Formula; Symmetry; Method; Result
rock salt InN; Fm-3m; PBE+rVV10L; unit cell volume (Z = 4) 103.3 Å³
Ba₃SrO₄; Cmmm; DFT-PBEsol; "unit cell volume 315.7 Å³; number of atoms in the cell 16"
Ta₆NbMn₆C₈; P6/m; DFT-PBE; unit cell volume (21 atoms) 237.5 Å³
LiYbO₂; I4₁/amd; DFT (r2SCAN); unit cell volume (Z = 4) 191.7 Å³